Simulation summary

r²SCAN + SOC predicts that Bi2Zn2Ba2O (P63/mmc) (remark: The undoped crystal's own electrons and holes change the coefficient by 10 μV/K or more up to 10¹⁸ per cm³ at 300 K, up to 10¹⁹ at 600 K and up to 10²⁰ at 900 K, and the second set's often at heavier doping and lower temperature too. Those values, of which some even have their sign reversed, hang on the gap, and on giving electrons and holes the same relaxation time. r2SCAN can close a real gap) has a σ/τ (undoped, 300 K) of 0.38 ×10¹⁸ per Ω m s, a σ/τ (undoped, 600 K) of 1.3 ×10¹⁸ per Ω m s and a σ/τ (undoped, 900 K) of 2.9 ×10¹⁸ per Ω m s.

r²SCAN + SOC gives Ge3Te2Se (Pmmn) (remark: The undoped crystal's own electrons and holes change the coefficient by 10 μV/K or more up to 10¹⁹ per cm³ at 600 K and up to 10²⁰ at 900 K, and the second set's often at heavier doping and lower temperature too. Those values hang on the gap, and on giving electrons and holes the same relaxation time. r2SCAN usually makes a gap too narrow. HSE06 gives these bands a gap of 0.44 eV) an intrinsic electrical conductivity in the c direction divided by the relaxation time at room temperature of 0.017 ×10¹⁸ per Ω m s, an intrinsic electrical conductivity in the c direction divided by the relaxation time at 600 K of 0.56 ×10¹⁸ per Ω m s and an intrinsic electrical conductivity in the c direction divided by the relaxation time at 900 K of 2.9 ×10¹⁸ per Ω m s.

r²SCAN + SOC predicts that Ge3AsP2 (C2/m) (remark: The undoped crystal's own electrons and holes change the coefficient by 10 μV/K or more up to 10¹⁹ per cm³ at 900 K, and the second set's often at heavier doping and lower temperature too. Those values hang on the gap, and on giving electrons and holes the same relaxation time. r2SCAN usually makes a gap too narrow. HSE06 gives these bands a gap of 1.07 eV) has a σ/τ (undoped, 600 K) of 0.0058 ×10¹⁸ per Ω m s and a σ/τ (undoped, 900 K) of 0.12 ×10¹⁸ per Ω m s.

r²SCAN + SOC gives ZnHfPN (R-3m) (remark: The undoped crystal's own electrons and holes change the coefficient by 10 μV/K or more up to 10¹⁹ per cm³ at 600 K and up to 10²⁰ at 900 K, and the second set's often at heavier doping and lower temperature too. Those values hang on the gap, and on giving electrons and holes the same relaxation time. r2SCAN usually makes a gap too narrow. HSE06 gives these bands a gap of 0.78 eV) a σ/τ (undoped, 300 K) of 0.0031 ×10¹⁸ per Ω m s, a σ/τ (undoped, 600 K) of 0.27 ×10¹⁸ per Ω m s and a σ/τ (undoped, 900 K) of 1.5 ×10¹⁸ per Ω m s.

r²SCAN + SOC gives SnSe3 (P21/m) (remark: The undoped crystal's own electrons and holes change the coefficient by 10 μV/K or more up to 10²⁰ per cm³ at 300 K, up to 10²⁰ at 600 K and up to 10²¹ at 900 K, and the second set's often at heavier doping and lower temperature too. Those values hang on the overlap, and on giving electrons and holes the same relaxation time. r2SCAN can close a real gap. HSE06 gives these bands no gap) a smallest principal value of intrinsic σ/τ at room temperature of 18 ×10¹⁸ per Ω m s, a smallest principal value of intrinsic σ/τ at 600 K of 20 ×10¹⁸ per Ω m s and a smallest principal value of intrinsic σ/τ at 900 K of 24 ×10¹⁸ per Ω m s.

r²SCAN + SOC predicts that ordered AgTe0.5Se0.5 (Cm) (remark: The undoped crystal's own electrons and holes change the coefficient by 10 μV/K or more up to 10²¹ per cm³ at 300 K, up to 10²¹ at 600 K and up to 10²¹ at 900 K, and the second set's often at heavier doping and lower temperature too. Those values, of which some even have their sign reversed, hang on the overlap, and on giving electrons and holes the same relaxation time. r2SCAN can close a real gap. HSE06 gives these bands no gap) has a smallest principal value of intrinsic σ/τ at room temperature of 44 ×10¹⁸ per Ω m s, a smallest principal value of intrinsic σ/τ at 600 K of 45 ×10¹⁸ per Ω m s and a smallest principal value of intrinsic σ/τ at 900 K of 46 ×10¹⁸ per Ω m s.

r²SCAN + SOC predicts that Zn2HgSe3 (Cc) (remark: The undoped crystal's own electrons and holes change the coefficient by 10 μV/K or more up to 10¹⁸ per cm³ at 900 K, and the second set's often at heavier doping and lower temperature too. Those values hang on the gap, and on giving electrons and holes the same relaxation time. r2SCAN usually makes a gap too narrow. HSE06 gives these bands a gap of 1.32 eV) has a σ/τ (undoped, 600 K) of 0.0015 ×10¹⁸ per Ω m s and a σ/τ (undoped, 900 K) of 0.038 ×10¹⁸ per Ω m s.

r²SCAN + SOC gives B2 RuHf (Pm-3m) (remark: The undoped crystal's own electrons and holes change the coefficient by 10 μV/K or more up to 10²¹ per cm³ at 300 K, up to 10²¹ at 600 K and up to 10²¹ at 900 K, and the second set's often at heavier doping and lower temperature too. Those values hang on the overlap, and on giving electrons and holes the same relaxation time) a σ/τ (undoped, 300 K) of 330 ×10¹⁸ per Ω m s, a σ/τ (undoped, 600 K) of 340 ×10¹⁸ per Ω m s and a σ/τ (undoped, 900 K) of 340 ×10¹⁸ per Ω m s.

r²SCAN + SOC predicts that PtYAs (P63/mmc) (remark: The undoped crystal's own electrons and holes change the coefficient by 10 μV/K or more up to 10²¹ per cm³ at 300 K, up to 10²¹ at 600 K and up to 10²¹ at 900 K, and the second set's often at heavier doping and lower temperature too. Those values, of which some even have their sign reversed, hang on the overlap, and on giving electrons and holes the same relaxation time. r2SCAN can close a real gap) has a σ/τ (undoped, 300 K) of 180 ×10¹⁸ per Ω m s, a σ/τ (undoped, 600 K) of 170 ×10¹⁸ per Ω m s and a σ/τ (undoped, 900 K) of 170 ×10¹⁸ per Ω m s.

r²SCAN + SOC gives stannite-type ZnCu2SiSe4 (remark: The undoped crystal's own electrons and holes change the coefficient by 10 μV/K or more up to 10¹⁸ per cm³ at 900 K, and the second set's often at heavier doping and lower temperature too. Those values hang on the gap, and on giving electrons and holes the same relaxation time. r2SCAN usually makes a gap too narrow. HSE06 gives these bands a gap of 1.50 eV) a σ/τ (undoped, 600 K) of 0.0024 ×10¹⁸ per Ω m s and a σ/τ (undoped, 900 K) of 0.059 ×10¹⁸ per Ω m s.

HSE06 + SOC predicts that CdHgTeSe (R3m) has a ratio of a-axis electrical conductivity to relaxation time at room temperature without doping of 0.088 ×10¹⁸ per Ω m s, a ratio of a-axis electrical conductivity to relaxation time at 600 K without doping of 0.59 ×10¹⁸ per Ω m s, a ratio of a-axis electrical conductivity to relaxation time at 900 K without doping of 1.4 ×10¹⁸ per Ω m s, an intrinsic electrical conductivity in the c direction divided by the relaxation time at room temperature of 0.039 ×10¹⁸ per Ω m s, an intrinsic electrical conductivity in the c direction divided by the relaxation time at 600 K of 0.32 ×10¹⁸ per Ω m s and an intrinsic electrical conductivity in the c direction divided by the relaxation time at 900 K of 0.86 ×10¹⁸ per Ω m s.

r²SCAN + SOC predicts that low-temperature Ru2Ge3 (remark: The undoped crystal's own electrons and holes change the coefficient by 10 μV/K or more up to 10¹⁸ per cm³ at 600 K and up to 10¹⁹ at 900 K, and the second set's often at heavier doping and lower temperature too. Those values hang on the gap, and on giving electrons and holes the same relaxation time. In the DFT code and without spin-orbit coupling, HSE06 gives these bands a gap of 0.87 eV) has an intrinsic electrical conductivity in the c direction divided by the relaxation time at room temperature of 7.2e-05 ×10¹⁸ per Ω m s, an intrinsic electrical conductivity in the c direction divided by the relaxation time at 600 K of 0.031 ×10¹⁸ per Ω m s and an intrinsic electrical conductivity in the c direction divided by the relaxation time at 900 K of 0.28 ×10¹⁸ per Ω m s.

r²SCAN + SOC predicts that C11b MoGe2 (remark: The undoped crystal's own electrons and holes change the coefficient by 10 μV/K or more up to 10²⁰ per cm³ at 300 K, up to 10²¹ at 600 K and up to 10²¹ at 900 K, and the second set's often at heavier doping and lower temperature too. Those values, of which some even have their sign reversed, hang on the overlap, and on giving electrons and holes the same relaxation time. HSE06 gives these bands no gap) has a σ/τ (undoped, 300 K) of 96 ×10¹⁸ per Ω m s, a σ/τ (undoped, 600 K) of 100 ×10¹⁸ per Ω m s and a σ/τ (undoped, 900 K) of 120 ×10¹⁸ per Ω m s.

r²SCAN + SOC predicts that Ag2GeSeS2 (Cmc21) (remark: The undoped crystal's own electrons and holes change the coefficient by 10 μV/K or more up to 10¹⁹ per cm³ at 900 K, and the second set's often at heavier doping and lower temperature too. Those values hang on the gap, and on giving electrons and holes the same relaxation time. r2SCAN usually makes a gap too narrow. HSE06 gives these bands a gap of 1.45 eV) has a ratio of a-axis electrical conductivity to relaxation time at 600 K without doping of 0.0023 ×10¹⁸ per Ω m s, a ratio of a-axis electrical conductivity to relaxation time at 900 K without doping of 0.051 ×10¹⁸ per Ω m s, a b-axis electrical conductivity per relaxation time σ/τ of the undoped material at 600 K of 0.0023 ×10¹⁸ per Ω m s, a b-axis electrical conductivity per relaxation time σ/τ of the undoped material at 900 K of 0.053 ×10¹⁸ per Ω m s, an intrinsic electrical conductivity in the c direction divided by the relaxation time at 600 K of 0.0036 ×10¹⁸ per Ω m s and an intrinsic electrical conductivity in the c direction divided by the relaxation time at 900 K of 0.087 ×10¹⁸ per Ω m s.

r²SCAN + SOC gives Zr3Ni2Pd2Sb4 (Pm) (remark: The undoped crystal's own electrons and holes change the coefficient by 10 μV/K or more up to 10²¹ per cm³ at 300 K, up to 10²¹ at 600 K and up to 10²¹ at 900 K, and the second set's often at heavier doping and lower temperature too. Those values, of which some even have their sign reversed, hang on the overlap, and on giving electrons and holes the same relaxation time. HSE06 gives these bands no gap) a σ/τ (undoped, 300 K) of 32 ×10¹⁸ per Ω m s, a σ/τ (undoped, 600 K) of 34 ×10¹⁸ per Ω m s and a σ/τ (undoped, 900 K) of 35 ×10¹⁸ per Ω m s.

r²SCAN + SOC gives tetradymite-type Bi2Te2Se (R-3m) (remark: The undoped crystal's own electrons and holes change the coefficient by 10 μV/K or more up to 10¹⁸ per cm³ at 300 K, up to 10¹⁹ at 600 K and up to 10²⁰ at 900 K, and the second set's often at heavier doping and lower temperature too. Those values, of which some even have their sign reversed, hang on the gap, and on giving electrons and holes the same relaxation time. r2SCAN usually makes a gap too narrow. HSE06 gives these bands a gap of 0.27 eV) a ratio of a-axis electrical conductivity to relaxation time at room temperature without doping of 0.070 ×10¹⁸ per Ω m s, a ratio of a-axis electrical conductivity to relaxation time at 600 K without doping of 1.4 ×10¹⁸ per Ω m s, a ratio of a-axis electrical conductivity to relaxation time at 900 K without doping of 4.6 ×10¹⁸ per Ω m s, an intrinsic electrical conductivity in the c direction divided by the relaxation time at room temperature of 0.013 ×10¹⁸ per Ω m s, an intrinsic electrical conductivity in the c direction divided by the relaxation time at 600 K of 0.28 ×10¹⁸ per Ω m s and an intrinsic electrical conductivity in the c direction divided by the relaxation time at 900 K of 0.97 ×10¹⁸ per Ω m s.

r²SCAN + SOC gives orthorhombic antiperovskite Ca3SiO (Pnma) (remark: The undoped crystal's own electrons and holes change the coefficient by 10 μV/K or more up to 10¹⁸ per cm³ at 600 K and up to 10¹⁹ at 900 K, and the second set's often at heavier doping and lower temperature too. Those values hang on the gap, and on giving electrons and holes the same relaxation time. r2SCAN usually makes a gap too narrow. HSE06 gives these bands a gap of 0.62 eV) a ratio of a-axis electrical conductivity to relaxation time at room temperature without doping of 0.0029 ×10¹⁸ per Ω m s, a ratio of a-axis electrical conductivity to relaxation time at 600 K without doping of 0.21 ×10¹⁸ per Ω m s and a ratio of a-axis electrical conductivity to relaxation time at 900 K without doping of 1.1 ×10¹⁸ per Ω m s.

HSE06 + SOC predicts that Sc2CaTe4 (P2/m) has a σ/τ (undoped, 300 K) of 3.4e-05 ×10¹⁸ per Ω m s, a σ/τ (undoped, 600 K) of 0.019 ×10¹⁸ per Ω m s and a σ/τ (undoped, 900 K) of 0.21 ×10¹⁸ per Ω m s.

r²SCAN + SOC gives BaSi2P2 (P42mc) (remark: The undoped crystal's own electrons and holes change the coefficient by 10 μV/K or more up to 10¹⁸ per cm³ at 900 K, and the second set's often at heavier doping and lower temperature too. Those values hang on the gap, and on giving electrons and holes the same relaxation time. r2SCAN usually makes a gap too narrow. HSE06 gives these bands a gap of 1.33 eV) a ratio of a-axis electrical conductivity to relaxation time at 600 K without doping of 0.00057 ×10¹⁸ per Ω m s, a ratio of a-axis electrical conductivity to relaxation time at 900 K without doping of 0.023 ×10¹⁸ per Ω m s, an intrinsic electrical conductivity in the c direction divided by the relaxation time at 600 K of 0.00042 ×10¹⁸ per Ω m s and an intrinsic electrical conductivity in the c direction divided by the relaxation time at 900 K of 0.016 ×10¹⁸ per Ω m s.

r²SCAN + SOC predicts that CaMg2SbAs (P3m1) (remark: The undoped crystal's own electrons and holes change the coefficient by 10 μV/K or more up to 10¹⁸ per cm³ at 900 K, and the second set's often at heavier doping and lower temperature too. Those values hang on the gap, and on giving electrons and holes the same relaxation time. r2SCAN usually makes a gap too narrow. HSE06 gives these bands a gap of 1.36 eV) has a ratio of a-axis electrical conductivity to relaxation time at 600 K without doping of 0.00010 ×10¹⁸ per Ω m s, a ratio of a-axis electrical conductivity to relaxation time at 900 K without doping of 0.0091 ×10¹⁸ per Ω m s, an intrinsic electrical conductivity in the c direction divided by the relaxation time at 600 K of 3.2e-05 ×10¹⁸ per Ω m s and an intrinsic electrical conductivity in the c direction divided by the relaxation time at 900 K of 0.0031 ×10¹⁸ per Ω m s.

HSE06 + SOC gives ordered Zr0.75Ti0.25S2 (R-3m) a ratio of a-axis electrical conductivity to relaxation time at 900 K without doping of 0.0049 ×10¹⁸ per Ω m s and an intrinsic electrical conductivity in the c direction divided by the relaxation time at 900 K of 0.0042 ×10¹⁸ per Ω m s.

HSE06 + SOC predicts that Mg2BaP2 (P-3m1) has a ratio of a-axis electrical conductivity to relaxation time at 900 K without doping of 0.00032 ×10¹⁸ per Ω m s and an intrinsic electrical conductivity in the c direction divided by the relaxation time at 900 K of 0.00012 ×10¹⁸ per Ω m s.

r²SCAN + SOC gives CuAu-ordered GaAs0.5P0.5 (P-4m2) a ratio of a-axis electrical conductivity to relaxation time at 900 K without doping of 0.00090 ×10¹⁸ per Ω m s and an intrinsic electrical conductivity in the c direction divided by the relaxation time at 900 K of 0.00092 ×10¹⁸ per Ω m s.

r²SCAN + SOC gives Bi2Ge3Te6 (R-3m) (remark: The undoped crystal's own electrons and holes change the coefficient by 10 μV/K or more up to 10¹⁸ per cm³ at 300 K, up to 10²⁰ at 600 K and up to 10²⁰ at 900 K, and the second set's often at heavier doping and lower temperature too. Those values hang on the gap, and on giving electrons and holes the same relaxation time. r2SCAN usually makes a gap too narrow. HSE06 gives these bands a gap of 0.19 eV) a ratio of a-axis electrical conductivity to relaxation time at room temperature without doping of 0.38 ×10¹⁸ per Ω m s, a ratio of a-axis electrical conductivity to relaxation time at 600 K without doping of 2.7 ×10¹⁸ per Ω m s and a ratio of a-axis electrical conductivity to relaxation time at 900 K without doping of 6.1 ×10¹⁸ per Ω m s.

HSE06 + SOC predicts that Cu9SbAs2S12 (I-42m) has a σ/τ (undoped, 300 K) of 1.5e-05 ×10¹⁸ per Ω m s, a σ/τ (undoped, 600 K) of 0.019 ×10¹⁸ per Ω m s and a σ/τ (undoped, 900 K) of 0.25 ×10¹⁸ per Ω m s.

r²SCAN + SOC gives TaScSr2S6 (P21/c) (remark: The undoped crystal's own electrons and holes change the coefficient by 10 μV/K or more up to 10¹⁸ per cm³ at 900 K, and the second set's often at heavier doping and lower temperature too. Those values hang on the gap, and on giving electrons and holes the same relaxation time. r2SCAN usually makes a gap too narrow. HSE06 gives these bands a gap of 1.62 eV) an intrinsic conductivity per unit relaxation time (σ/τ) along the best-conducting principal axis at T = 600 K of 0.00011 ×10¹⁸ per Ω m s, an intrinsic conductivity per unit relaxation time (σ/τ) along the best-conducting principal axis at T = 900 K of 0.010 ×10¹⁸ per Ω m s, a second-largest principal value of intrinsic σ/τ at 600 K of 8.3e-05 ×10¹⁸ per Ω m s, a second-largest principal value of intrinsic σ/τ at 900 K of 0.0081 ×10¹⁸ per Ω m s, a smallest principal value of intrinsic σ/τ at 600 K of 8e-05 ×10¹⁸ per Ω m s and a smallest principal value of intrinsic σ/τ at 900 K of 0.0074 ×10¹⁸ per Ω m s.

HSE06 + SOC predicts that Hg2MgS3 (Imm2) has a σ/τ (undoped, 900 K) of 0.00046 ×10¹⁸ per Ω m s.

HSE06 + SOC predicts that BiTeSe (C2/m) has a smallest principal value of intrinsic σ/τ at room temperature of 0.16 ×10¹⁸ per Ω m s, a smallest principal value of intrinsic σ/τ at 600 K of 0.82 ×10¹⁸ per Ω m s and a smallest principal value of intrinsic σ/τ at 900 K of 2.3 ×10¹⁸ per Ω m s.

r²SCAN + SOC gives Ga2InSb3 (Cc) (remark: The undoped crystal's own electrons and holes change the coefficient by 10 μV/K or more up to 10¹⁸ per cm³ at 300 K, up to 10¹⁹ at 600 K and up to 10¹⁹ at 900 K, and the second set's often at heavier doping and lower temperature too. Those values, of which some even have their sign reversed, hang on the gap, and on giving electrons and holes the same relaxation time. r2SCAN usually makes a gap too narrow. HSE06 gives these bands a gap of 0.40 eV) a σ/τ (undoped, 300 K) of 0.083 ×10¹⁸ per Ω m s, a σ/τ (undoped, 600 K) of 0.46 ×10¹⁸ per Ω m s and a σ/τ (undoped, 900 K) of 1.2 ×10¹⁸ per Ω m s.

HSE06 + SOC predicts that Sr4Sn4O11 (Pm) has an intrinsic conductivity per unit relaxation time (σ/τ) along the best-conducting principal axis at T = 600 K of 0.012 ×10¹⁸ per Ω m s, an intrinsic conductivity per unit relaxation time (σ/τ) along the best-conducting principal axis at T = 900 K of 0.16 ×10¹⁸ per Ω m s, a second-largest principal value of intrinsic σ/τ at 600 K of 0.0089 ×10¹⁸ per Ω m s, a second-largest principal value of intrinsic σ/τ at 900 K of 0.12 ×10¹⁸ per Ω m s, a smallest principal value of intrinsic σ/τ at 600 K of 0.0075 ×10¹⁸ per Ω m s and a smallest principal value of intrinsic σ/τ at 900 K of 0.10 ×10¹⁸ per Ω m s.

HSE06 + SOC gives AuK3O (Pm-3m) a σ/τ (undoped, 900 K) of 0.0058 ×10¹⁸ per Ω m s.

r²SCAN + SOC predicts that WSrON2 (P1) (remark: The undoped crystal's own electrons and holes change the coefficient by 10 μV/K or more up to 10¹⁹ per cm³ at 900 K, and the second set's often at heavier doping and lower temperature too. Those values hang on the gap, and on giving electrons and holes the same relaxation time. r2SCAN usually makes a gap too narrow. HSE06 gives these bands a gap of 1.41 eV) has an intrinsic conductivity per unit relaxation time (σ/τ) along the best-conducting principal axis at T = 600 K of 0.0048 ×10¹⁸ per Ω m s, an intrinsic conductivity per unit relaxation time (σ/τ) along the best-conducting principal axis at T = 900 K of 0.13 ×10¹⁸ per Ω m s, a second-largest principal value of intrinsic σ/τ at 600 K of 0.0033 ×10¹⁸ per Ω m s, a second-largest principal value of intrinsic σ/τ at 900 K of 0.083 ×10¹⁸ per Ω m s, a smallest principal value of intrinsic σ/τ at 600 K of 0.0017 ×10¹⁸ per Ω m s and a smallest principal value of intrinsic σ/τ at 900 K of 0.042 ×10¹⁸ per Ω m s.